{"compound": "NiMgF6", "space_group": "Fm-3m", "method": "r²SCAN", "bulk modulus B_0 [GPa]": 85}
{"compound": "Y4SbTe2Se", "space_group": "P2/m", "method": "r2SCAN+rVV10", "bulk modulus B_0 [GPa]": 70}
{"compound": "TiZrHfS6", "space_group": "P3m1", "method": "r2SCAN+D3(BJ)", "bulk modulus B_0 [GPa]": 39}
{"compound": "Ni2InAs", "space_group": "Pbcm", "method": "r²SCAN", "bulk modulus B_0 [GPa]": 130}